Q: What does DFT (r2SCAN) give for tetragonal Li₂B₂₄C (P-4n2)?
A: The free-carrier plasma frequency is 2.45 eV, the Fermi velocity vF (rms) is 3.07 ×10⁵ m/s, the interconnect figure of merit ρλ is 28.8 ×10⁻¹⁶ Ω m², the minimum plasma frequency is 1.69 eV, the maximum plasma frequency is 3.52 eV and the electrical resistivity times electron mean free path (ρ·λ) for transport along the best axis is 15.7 ×10⁻¹⁶ Ω m².

Task: estimate the DFT (r2SCAN) result for tetragonal CaCoRhB₂ (I-4m2).
Answer: free-carrier plasma frequency 2.10 eV, Fermi velocity vF (rms) 4.08 ×10⁵ m/s, interconnect figure of merit ρλ 48.9 ×10⁻¹⁶ Ω m², minimum plasma frequency 1.66 eV, maximum plasma frequency 2.29 eV and electrical resistivity times electron mean free path (ρ·λ) for transport along the best axis 42.4 ×10⁻¹⁶ Ω m²

Task: estimate the DFT (r2SCAN) result for cubic W₃Mo (Fm-3m).
Answer: free-carrier plasma frequency 7.18 eV, Fermi velocity vF (rms) 8.75 ×10⁵ m/s and interconnect figure of merit ρλ 8.94 ×10⁻¹⁶ Ω m²

Q: What does DFT (r2SCAN) give for tetragonal La₂Ni₂Zn (P4/mbm)?
A: The free-carrier plasma frequency is 3.58 eV, the Fermi velocity vF (rms) is 4.08 ×10⁵ m/s, the interconnect figure of merit ρλ is 16.5 ×10⁻¹⁶ Ω m², the minimum plasma frequency is 3.36 eV, the maximum plasma frequency is 3.99 eV and the electrical resistivity times electron mean free path (ρ·λ) for transport along the best axis is 12.8 ×10⁻¹⁶ Ω m².

Task: estimate the DFT (r2SCAN) result for tetragonal CrGaAl (P4₂/mmc).
Answer: free-carrier plasma frequency 2.79 eV, Fermi velocity vF (rms) 3.14 ×10⁵ m/s, interconnect figure of merit ρλ 22.9 ×10⁻¹⁶ Ω m², minimum plasma frequency 2.20 eV, maximum plasma frequency 3.04 eV and electrical resistivity times electron mean free path (ρ·λ) for transport along the best axis 20.7 ×10⁻¹⁶ Ω m²

Task: estimate the DFT (r2SCAN) result for orthorhombic Sr₃IrCu (Pmmn).
Answer: free-carrier plasma frequency 2.40 eV, Fermi velocity vF (rms) 5.03 ×10⁵ m/s, interconnect figure of merit ρλ 45.0 ×10⁻¹⁶ Ω m², minimum plasma frequency 1.94 eV, maximum plasma frequency 3.02 eV and electrical resistivity times electron mean free path (ρ·λ) for transport along the best axis 30.3 ×10⁻¹⁶ Ω m²

Q: What does DFT (r2SCAN) give for hexagonal YFe₃Si₂ (P6/mmm)?
A: The free-carrier plasma frequency is 1.67 eV, the Fermi velocity vF (rms) is 2.86 ×10⁵ m/s, the interconnect figure of merit ρλ is 51.6 ×10⁻¹⁶ Ω m², the minimum plasma frequency is 1.59 eV, the maximum plasma frequency is 1.84 eV and the electrical resistivity times electron mean free path (ρ·λ) for transport along the best axis is 48.9 ×10⁻¹⁶ Ω m².

Q: What does DFT (r2SCAN) give for triclinic CoFeTi₄S₈ (P-1)?
A: The free-carrier plasma frequency is 2.07 eV, the Fermi velocity vF (rms) is 2.66 ×10⁵ m/s, the interconnect figure of merit ρλ is 33.1 ×10⁻¹⁶ Ω m², the minimum plasma frequency is 1.59 eV, the maximum plasma frequency is 2.37 eV and the electrical resistivity times electron mean free path (ρ·λ) for transport along the best axis is 25.9 ×10⁻¹⁶ Ω m².

Q: What does DFT (r2SCAN) give for tetragonal Fe₂TiGe (P4/mmm)?
A: The free-carrier plasma frequency is 4.38 eV, the Fermi velocity vF (rms) is 4.60 ×10⁵ m/s, the interconnect figure of merit ρλ is 12.9 ×10⁻¹⁶ Ω m², the minimum plasma frequency is 4.00 eV, the maximum plasma frequency is 5.07 eV and the electrical resistivity times electron mean free path (ρ·λ) for transport along the best axis is 10.2 ×10⁻¹⁶ Ω m².

Q: What does DFT (r2SCAN) give for orthorhombic Y₄GaS₂ (Cmcm)?
A: The free-carrier plasma frequency is 2.38 eV, the Fermi velocity vF (rms) is 3.02 ×10⁵ m/s, the interconnect figure of merit ρλ is 28.0 ×10⁻¹⁶ Ω m², the minimum plasma frequency is 1.55 eV, the maximum plasma frequency is 2.87 eV and the electrical resistivity times electron mean free path (ρ·λ) for transport along the best axis is 19.9 ×10⁻¹⁶ Ω m².

Q: What does r²SCAN+rVV10 give for trigonal TiTaTe₄ (P-3m1)?
A: The free-carrier plasma frequency is 3.30 eV, the Fermi velocity vF (rms) is 4.31 ×10⁵ m/s, the interconnect figure of merit ρλ is 20.6 ×10⁻¹⁶ Ω m², the minimum plasma frequency is 1.33 eV, the maximum plasma frequency is 3.94 eV and the electrical resistivity times electron mean free path (ρ·λ) for transport along the best axis is 14.8 ×10⁻¹⁶ Ω m².

Task: estimate the DFT (r2SCAN) result for tetragonal CaRhIn₆ (P4/mmm).
Answer: free-carrier plasma frequency 5.14 eV, Fermi velocity vF (rms) 8.96 ×10⁵ m/s, interconnect figure of merit ρλ 17.3 ×10⁻¹⁶ Ω m², minimum plasma frequency 4.97 eV, maximum plasma frequency 5.23 eV and electrical resistivity times electron mean free path (ρ·λ) for transport along the best axis 16.4 ×10⁻¹⁶ Ω m²

Task: estimate the DFT (r2SCAN) result for tetragonal TaVCo₂ (P4/mmm).
Answer: free-carrier plasma frequency 3.55 eV, Fermi velocity vF (rms) 3.79 ×10⁵ m/s, interconnect figure of merit ρλ 16.3 ×10⁻¹⁶ Ω m², minimum plasma frequency 3.47 eV, maximum plasma frequency 3.59 eV and electrical resistivity times electron mean free path (ρ·λ) for transport along the best axis 16.2 ×10⁻¹⁶ Ω m²

Q: What does DFT (r2SCAN) give for orthorhombic CaZn₅ (Cmcm)?
A: The free-carrier plasma frequency is 4.69 eV, the Fermi velocity vF (rms) is 6.56 ×10⁵ m/s, the interconnect figure of merit ρλ is 15.9 ×10⁻¹⁶ Ω m², the minimum plasma frequency is 4.29 eV, the maximum plasma frequency is 4.91 eV and the electrical resistivity times electron mean free path (ρ·λ) for transport along the best axis is 14.9 ×10⁻¹⁶ Ω m².

Q: What does DFT (r2SCAN) give for hexagonal TmMn₂ (P6₃/mmc)?
A: The free-carrier plasma frequency is 1.02 eV, the Fermi velocity vF (rms) is 1.02 ×10⁵ m/s, the interconnect figure of merit ρλ is 52.1 ×10⁻¹⁶ Ω m², the minimum plasma frequency is 0.95 eV, the maximum plasma frequency is 1.05 eV and the electrical resistivity times electron mean free path (ρ·λ) for transport along the best axis is 50.0 ×10⁻¹⁶ Ω m².

Q: What does DFT (r2SCAN) give for skutterudite nickel triphosphide?
A: The free-carrier plasma frequency is 2.67 eV, the Fermi velocity vF (rms) is 2.88 ×10⁵ m/s and the interconnect figure of merit ρλ is 21.5 ×10⁻¹⁶ Ω m².

Task: estimate the DFT (r2SCAN) result for orthorhombic Nb₃W₃Mo₂ (Immm).
Answer: free-carrier plasma frequency 7.06 eV, Fermi velocity vF (rms) 8.18 ×10⁵ m/s, interconnect figure of merit ρλ 8.68 ×10⁻¹⁶ Ω m², minimum plasma frequency 6.25 eV, maximum plasma frequency 7.47 eV and electrical resistivity times electron mean free path (ρ·λ) for transport along the best axis 7.95 ×10⁻¹⁶ Ω m²

Task: estimate the DFT (r2SCAN) result for cubic Na₃CeF₈ (Pm-3m).
Answer: free-carrier plasma frequency 1.29 eV, Fermi velocity vF (rms) 1.14 ×10⁵ m/s, interconnect figure of merit ρλ 35.5 ×10⁻¹⁶ Ω m² and transport spin polarization -100 %

Task: estimate the DFT (r2SCAN) result for cubic Cr₂Al₃ (P4₁32).
Answer: free-carrier plasma frequency 2.05 eV, Fermi velocity vF (rms) 2.70 ×10⁵ m/s and interconnect figure of merit ρλ 34.6 ×10⁻¹⁶ Ω m²

Q: What does DFT (r2SCAN) give for Heusler Pd₂MnIn?
A: The free-carrier plasma frequency is 7.35 eV, the Fermi velocity vF (rms) is 9.11 ×10⁵ m/s, the interconnect figure of merit ρλ is 8.51 ×10⁻¹⁶ Ω m² and the transport spin polarization is 21 %.

Q: What does DFT (r2SCAN) give for tetragonal Sc₂RuCu (P4/mmm)?
A: The free-carrier plasma frequency is 5.20 eV, the Fermi velocity vF (rms) is 5.26 ×10⁵ m/s, the interconnect figure of merit ρλ is 10.2 ×10⁻¹⁶ Ω m², the minimum plasma frequency is 4.65 eV, the maximum plasma frequency is 6.17 eV and the electrical resistivity times electron mean free path (ρ·λ) for transport along the best axis is 8.25 ×10⁻¹⁶ Ω m².

Q: What does DFT (r2SCAN) give for orthorhombic Sc₃MoC₃ (Cmcm)?
A: The free-carrier plasma frequency is 2.45 eV, the Fermi velocity vF (rms) is 2.48 ×10⁵ m/s, the interconnect figure of merit ρλ is 22.5 ×10⁻¹⁶ Ω m², the minimum plasma frequency is 1.93 eV, the maximum plasma frequency is 3.23 eV and the electrical resistivity times electron mean free path (ρ·λ) for transport along the best axis is 14.3 ×10⁻¹⁶ Ω m².

Task: estimate the DFT (r2SCAN) result for orthorhombic AgPdIrO₄ (Imma).
Answer: free-carrier plasma frequency 1.24 eV, Fermi velocity vF (rms) 1.49 ×10⁵ m/s, interconnect figure of merit ρλ 53.2 ×10⁻¹⁶ Ω m², minimum plasma frequency 0.65 eV, maximum plasma frequency 1.49 eV and electrical resistivity times electron mean free path (ρ·λ) for transport along the best axis 37.3 ×10⁻¹⁶ Ω m²

Q: What does DFT (r2SCAN) give for Y2IrZn (P21/m)?
A: The free-carrier plasma frequency is 3.45 eV, the Fermi velocity vF (rms) is 3.71 ×10⁵ m/s, the interconnect figure of merit ρλ is 16.4 ×10⁻¹⁶ Ω m², the minimum plasma frequency is 2.59 eV, the maximum plasma frequency is 4.10 eV and the electrical resistivity times electron mean free path (ρ·λ) for transport along the best axis is 12.4 ×10⁻¹⁶ Ω m².

Task: estimate the DFT (r2SCAN) result for rhombohedral Fe₃Co₂Ga₃ (R3m).
Answer: free-carrier plasma frequency 5.42 eV, Fermi velocity vF (rms) 5.36 ×10⁵ m/s, interconnect figure of merit ρλ 11.6 ×10⁻¹⁶ Ω m², minimum plasma frequency 4.29 eV, maximum plasma frequency 5.91 eV and electrical resistivity times electron mean free path (ρ·λ) for transport along the best axis 9.68 ×10⁻¹⁶ Ω m²

Q: What does DFT (r2SCAN) give for hexagonal Y₂Au₃Zn₆ (P-62m)?
A: The free-carrier plasma frequency is 4.65 eV, the Fermi velocity vF (rms) is 5.49 ×10⁵ m/s, the interconnect figure of merit ρλ is 13.6 ×10⁻¹⁶ Ω m², the minimum plasma frequency is 3.83 eV, the maximum plasma frequency is 5.95 eV and the electrical resistivity times electron mean free path (ρ·λ) for transport along the best axis is 8.41 ×10⁻¹⁶ Ω m².

Task: estimate the DFT (r2SCAN) result for ZrPdIn2 (Cmcm).
Answer: free-carrier plasma frequency 3.43 eV, Fermi velocity vF (rms) 3.74 ×10⁵ m/s, interconnect figure of merit ρλ 18.6 ×10⁻¹⁶ Ω m², minimum plasma frequency 2.91 eV, maximum plasma frequency 3.86 eV and electrical resistivity times electron mean free path (ρ·λ) for transport along the best axis 14.6 ×10⁻¹⁶ Ω m²

Task: estimate the DFT (r2SCAN) result for cubic V₆CrAl (Pm-3).
Answer: free-carrier plasma frequency 2.71 eV, Fermi velocity vF (rms) 2.11 ×10⁵ m/s, interconnect figure of merit ρλ 15.4 ×10⁻¹⁶ Ω m² and transport spin polarization 0.0 %

Q: What does DFT (r2SCAN) give for Zr4RhCu (Cmmm)?
A: The free-carrier plasma frequency is 3.54 eV, the Fermi velocity vF (rms) is 4.37 ×10⁵ m/s, the interconnect figure of merit ρλ is 18.7 ×10⁻¹⁶ Ω m², the minimum plasma frequency is 3.27 eV, the maximum plasma frequency is 3.74 eV and the electrical resistivity times electron mean free path (ρ·λ) for transport along the best axis is 16.4 ×10⁻¹⁶ Ω m².

Q: What does r²SCAN+rVV10 give for monoclinic RbCuPaTe₄ (P2₁/m)?
A: The free-carrier plasma frequency is 2.07 eV, the Fermi velocity vF (rms) is 5.67 ×10⁵ m/s, the interconnect figure of merit ρλ is 67.5 ×10⁻¹⁶ Ω m², the minimum plasma frequency is 0.06 eV, the maximum plasma frequency is 3.58 eV and the electrical resistivity times electron mean free path (ρ·λ) for transport along the best axis is 22.5 ×10⁻¹⁶ Ω m².

Q: What does DFT (r2SCAN) give for cubic RuCuZn₂ (Fm-3m)?
A: The free-carrier plasma frequency is 5.13 eV, the Fermi velocity vF (rms) is 7.20 ×10⁵ m/s and the interconnect figure of merit ρλ is 13.6 ×10⁻¹⁶ Ω m².

Q: What does DFT (r2SCAN) give for cubic Dy₄Rh₇Ge₆ (Im-3m)?
A: The free-carrier plasma frequency is 2.79 eV, the Fermi velocity vF (rms) is 3.06 ×10⁵ m/s and the interconnect figure of merit ρλ is 21.0 ×10⁻¹⁶ Ω m².